{"compound": "Bi4STe4Se", "space_group": "Cm", "method": "GFN1-xTB (tight binding)", "unit cell volume [Å³]": 554.2, "number of formula units Z": 2, "volume per atom [Å³]": 27.71}
{"compound": "tetragonal HfSiO4 (hafnium(IV) silicate)", "space_group": "I-4m2", "method": "GGA-PBEsol", "remark": "doubtful", "unit cell volume (12 atoms) [Å³]": 136.7}